AgCePb (P63mc) by DFT (PBEsol) => cell volume V 150.9 Å³, number of atoms in the cell 6, volume per atom 25.15 Å³